First-principles data

At the DFT-r2SCAN level, La2Y5 [C2/c] shows a density of states at the Fermi level of 1.02 per eV per atom.